KClO2 in Cmcm; DFT-r2SCAN; ΔH_f -0.77 eV per atom
PoBr2 in P21/c; r2SCAN+rVV10; ΔH_f -0.37 eV per atom
ZrPdAs in P-62m, no spin; DFT-r2SCAN; ΔH_f -0.97 eV per atom
CrAsO4 in Cmmm; r2SCAN+U+rVV10; ΔH_f -1.83 eV per atom [experiment: CrAsO4 (phase not stated): formation enthalpy = -1062.1 kJ/mol (298.15 K)]